Crystal & Space group & System & Theory & Remark & Result \\
\hline
α-trisilicon tetranitride & #159 & electron carriers & r2SCAN + spin-orbit coupling & - & Seebeck coefficient at 900 K (doping 1e+18 per cm³) -693 μV/K; Seebeck coefficient at 900 K (doping 1e+19 per cm³) -495 μV/K; Seebeck coefficient at 900 K (doping 1e+20 per cm³) -301 μV/K; Seebeck coefficient at 900 K (doping 1e+21 per cm³) -137 μV/K \\
CaSb2Te4 & R-3m & electrons & r2SCAN + spin-orbit coupling & The undoped crystal's own electrons and holes change the coefficient by 10 μV/K or more up to 10¹⁸ per cm³ at 600 K and up to 10¹⁹ at 900 K, and the second set's often at heavier doping and lower temperature too. Those values hang on the gap, and on giving electrons and holes the same relaxation time. r2SCAN usually makes a gap too narrow. HSE06 gives these bands a gap of 0.53 eV & Seebeck coefficient at 900 K (doping 1e+18 per cm³) -109 μV/K; Seebeck coefficient at 900 K (doping 1e+19 per cm³) -251 μV/K; Seebeck coefficient at 900 K (doping 1e+20 per cm³) -164 μV/K; Seebeck coefficient at 900 K (doping 1e+21 per cm³) -78 μV/K \\
Sr$_2$Zn$_2$O$_2$SeS & #156 & hole transport & r2SCAN + spin-orbit coupling & - & Seebeck coefficient at 900 K (doping 1e+18 per cm³) 616 μV/K; Seebeck coefficient at 900 K (doping 1e+19 per cm³) 419 μV/K; Seebeck coefficient at 900 K (doping 1e+20 per cm³) 232 μV/K; Seebeck coefficient at 900 K (doping 1e+21 per cm³) 91 μV/K \\
Ag5PTe2S4 & Amm2 & electrons & HSE06 + spin-orbit coupling & - & Seebeck coefficient at 900 K (doping 1e+18 per cm³) -31 μV/K; Seebeck coefficient at 900 K (doping 1e+19 per cm³) -41 μV/K; Seebeck coefficient at 900 K (doping 1e+20 per cm³) -102 μV/K; Seebeck coefficient at 900 K (doping 1e+21 per cm³) -6 μV/K \\
strontium monoaluminate & #40 & hole transport & HSE06 + spin-orbit coupling & - & Seebeck coefficient at 900 K (doping 1e+18 per cm³) 820 μV/K; Seebeck coefficient at 900 K (doping 1e+19 per cm³) 622 μV/K; Seebeck coefficient at 900 K (doping 1e+20 per cm³) 424 μV/K; Seebeck coefficient at 900 K (doping 1e+21 per cm³) 227 μV/K \\
YbMgGa4 & P-6m2 & holes & HSE06 + spin-orbit coupling & - & Seebeck coefficient at 900 K (doping 1e+18 per cm³) -22 μV/K; Seebeck coefficient at 900 K (doping 1e+19 per cm³) -22 μV/K; Seebeck coefficient at 900 K (doping 1e+20 per cm³) -22 μV/K; Seebeck coefficient at 900 K (doping 1e+21 per cm³) -16 μV/K \\
ZnGa$_2$Te$_2$S$_2$ & #1 & hole transport & HSE06 + spin-orbit coupling & - & Seebeck coefficient at 900 K (doping 1e+18 per cm³) 683 μV/K; Seebeck coefficient at 900 K (doping 1e+19 per cm³) 485 μV/K; Seebeck coefficient at 900 K (doping 1e+20 per cm³) 292 μV/K; Seebeck coefficient at 900 K (doping 1e+21 per cm³) 128 μV/K \\
praseodymium tribromide & #176 & electron carriers & HSE06 & - & Seebeck coefficient at 900 K (doping 1e+18 per cm³) -713 μV/K; Seebeck coefficient at 900 K (doping 1e+19 per cm³) -516 μV/K; Seebeck coefficient at 900 K (doping 1e+20 per cm³) -324 μV/K; Seebeck coefficient at 900 K (doping 1e+21 per cm³) -170 μV/K \\
barium tetrafluoroborate & #12 & hole transport & HSE06 + spin-orbit coupling & The holes are so heavy that they may hop rather than move in bands, which the calculation assumes & Seebeck coefficient at 900 K (doping 1e+18 per cm³) 934 μV/K; Seebeck coefficient at 900 K (doping 1e+19 per cm³) 736 μV/K; Seebeck coefficient at 900 K (doping 1e+20 per cm³) 538 μV/K; Seebeck coefficient at 900 K (doping 1e+21 per cm³) 342 μV/K \\
LaAs2P & Pm & holes & r2SCAN + spin-orbit coupling & The undoped crystal's own electrons and holes change the coefficient by 10 μV/K or more up to 10¹⁹ per cm³ at 300 K, up to 10²⁰ at 600 K and up to 10²¹ at 900 K, and the second set's often at heavier doping and lower temperature too. Those values, of which some even have their sign reversed, hang on the overlap, and on giving electrons and holes the same relaxation time. r2SCAN can close a real gap. HSE06 gives these bands no gap & Seebeck coefficient at 900 K (doping 1e+18 per cm³) -34 μV/K; Seebeck coefficient at 900 K (doping 1e+19 per cm³) -27 μV/K; Seebeck coefficient at 900 K (doping 1e+20 per cm³) 45 μV/K; Seebeck coefficient at 900 K (doping 1e+21 per cm³) 153 μV/K \\
SrGaAlTe$_4$ & #125 & electron carriers & r2SCAN + spin-orbit coupling & - & Seebeck coefficient at 900 K (doping 1e+18 per cm³) -470 μV/K; Seebeck coefficient at 900 K (doping 1e+19 per cm³) -280 μV/K; Seebeck coefficient at 900 K (doping 1e+20 per cm³) -124 μV/K \\
NbRhSi & Pnma & electrons & HSE06 + spin-orbit coupling & - & Seebeck coefficient at 900 K (doping 1e+18 per cm³) 8 μV/K; Seebeck coefficient at 900 K (doping 1e+19 per cm³) 7 μV/K; Seebeck coefficient at 900 K (doping 1e+20 per cm³) 6 μV/K; Seebeck coefficient at 900 K (doping 1e+21 per cm³) -10 μV/K \\